DFT results

Ca2Co3O8 (space group C2/m), Ru substituting for Co (site 1 of 2), 1 in 6 / r2SCAN meta-GGA / DOS within ~0.4 eV of E<sub>F</sub> 0.276 states/eV per atom / near-E<sub>F</sub> spin polarization -88.07 % / total spin moment m<sub>s</sub> of the cell 7 μB / largest local spin magnetic moment μ<sub>spin</sub> 1.750 μB
cristobalite-type BAsO4 (space group I-4) / r2SCAN meta-GGA / valence-band separation E<sub>v1</sub> − E<sub>v2</sub> 0.00 eV
TiTa<sub>2</sub>Al<sub>2</sub> (space group P4/mbm) / r2SCAN meta-GGA / bare Drude plasma energy 3.94 eV / smallest principal value of unscreened ħω_p 2.63 eV / ħω of the lowest plasmon 18.57 eV / fraction of incident sunlight absorbed by an opaque specimen 48 % / visible light transmittance of a 10 nm film 28 % / hyperbolic bandwidth 0.00 eV
FeRhPd (space group P4/nmm) / PBEsol+SOC / magnetic moment 1.04 Bohr magnetons per atom
chromium(III) tantalate (space group I4<sub>1</sub>md), ion: H, by: interstitial, directions: 3 / a learned potential (on structures that it relaxed and DFT didn't) / energy barrier for interstitial hydrogen migration in three dimensions from a machine-learned interatomic potential 1.132 eV
BaAg2In3 (space group C2/m) / r2SCAN meta-GGA / orbital-resolved DOS at E<sub>F</sub> for Ba 5d (eV⁻¹ per Ba atom) 0.48 / orbital-resolved DOS at E<sub>F</sub> for Ag 4d (eV⁻¹ per Ag atom) 0.051 / orbital-resolved DOS at E<sub>F</sub> for In 5s (eV⁻¹ per In atom) 0.060 / orbital-resolved DOS at E<sub>F</sub> for In 5p (eV⁻¹ per In atom) 0.42
SrCaZnSbAs (space group Cmc2<sub>1</sub>) / r2SCAN+rVV10 / vibrational contribution to the free energy at 50 K 24 meV/atom / vibrational contribution to the free energy at 100 K 19 meV/atom / vibrational contribution to the free energy at 200 K -5 meV/atom / vibrational contribution to the free energy at 298 K -40 meV/atom / vibrational contribution to the free energy at 600 K -190 meV/atom / vibrational contribution to the free energy at 1000 K -450 meV/atom
ZnAg2C2O6 (space group P-3) / HSE06 hybrid DFT / calculated electronic band gap 3.44 eV